DFT results

Compound, Symmetry, Functional, Result
CaNi2SiAs, I4mm, PET-OMat-S (machine-learned potential), cell volume V 158.7 Å³; number of atoms in the cell 10
RbK2As, Fm-3m, r²SCAN, cell volume V 541.3 Å³; number of atoms in the cell 16
double perovskite MgLa2ZrO6, -, r2SCAN+D3(BJ), cell volume V 262.5 Å³; number of atoms in the cell 20; volume per atom 13.13 Å³
CdCO3, Pnma, GGA-PBE, cell volume V (Z = 4) 248.4 Å³
Li7NbO6, R3, MACE-MPA-0 (machine-learned potential), "cell volume V (hexagonal axes, 42 atoms) 402.6 Å³"
TlCuSb2Te4, Cmc2_1, r2SCAN+rVV10, cell volume V (Z = 4) 998.4 Å³
Hf2SnSiO8, Imm2, MACE-MPA-0 (machine-learned potential), cell volume V 547.4 Å³; number of atoms in the cell 48; volume per atom 11.40 Å³
Zr2TiAl3Si4, Cmmm, GGA-PBE, cell volume V (Z = 2) 325.6 Å³
Cu2CdZrTe4, Aem2, PET-MAD-S 1.6 (machine-learned potential), cell volume V 968.9 Å³; number of formula units Z 4; volume per atom 30.28 Å³
Sb2O5, C2/c, r2SCAN+rVV10, cell volume V (28 atoms) 319.5 Å³
Ca2Zn3CdSe2Te4, C2, r²SCAN, cell volume V 765.7 Å³; number of formula units Z 2
CaSi2, I4_1/amd, GGA-PBEsol, cell volume V 239.8 Å³; number of atoms in the cell 12; volume per atom 19.98 Å³
Th3Ni3Sb4, I-43d, r2SCAN+rVV10, cell volume V (Z = 4) 878.8 Å³
BaSrAg, I4mm, HSE, cell volume V 252.4 Å³; number of atoms in the cell 6
α-WB, I41/amd, optPBE-vdW, cell volume V (16 atoms) 169.6 Å³
Ba3Sb2O8, R-3m, GGA-PBEsol, cell volume V (hexagonal axes) 670.1 Å³; number of atoms in the cell 39
Sr2Ru4Si2AsP, Amm2, r2SCAN+D3(BJ), cell volume V (20 atoms) 358.5 Å³; volume per atom 17.92 Å³
bcc In, -, GGA-PBE, cell volume V 55.56 Å³; number of atoms in the cell 2; volume per atom 27.78 Å³
La2SiGe, Pmn2_1, DFT-LDA, cell volume V 198.2 Å³; number of formula units Z 2; volume per atom 24.78 Å³
ZrSi3CGe3, Pmm2, DFT-LDA, cell volume V 153.3 Å³; number of atoms in the cell 8
kutnohorite CaMnC2O6, -, PET-OMat-S (machine-learned potential), "cell volume V (hexagonal axes, Z = 3) 350.4 Å³"
YHfIr2Al, I-4m2, optB88-vdW, cell volume V 198.4 Å³; number of formula units Z 2
cubic Rb2Te, -, SevenNet-0 (machine-learned potential), cell volume V (12 atoms) 639.1 Å³
Y4InN5, I4/m, r²SCAN, cell volume V (20 atoms) 286.0 Å³
Ta2GeC, P63/mmc, MACE-MPA-0 (machine-learned potential), cell volume V 112.9 Å³; number of formula units Z 2
Y2O3, P2_1/m, GGA-PBEsol, cell volume V (Z = 4) 268.6 Å³
Pt2Al3, P-3m1, AM05, cell volume V (5 atoms) 79.74 Å³; volume per atom 15.95 Å³
LiCoOsO4, P4_122, PBE+U, cell volume V 307.4 Å³; number of formula units Z 4
SrCaAg2, P4/mmm, optB88-vdW, cell volume V (4 atoms) 105.0 Å³; volume per atom 26.26 Å³
Sc3In2N5, Immm, DFT-LDA, cell volume V 229.7 Å³; number of formula units Z 2; volume per atom 11.48 Å³
BaCrUO6, C2, r2SCAN+U, cell volume V 287.1 Å³; number of atoms in the cell 18
ZrSnS2Te2, P-3m1, DFT-LDA, cell volume V (Z = 1) 152.5 Å³